First-principles data

## cubic CeN (cerium mononitride) (space group No. 225)
PBE0 results
spin moment of Ce: 0.93 μB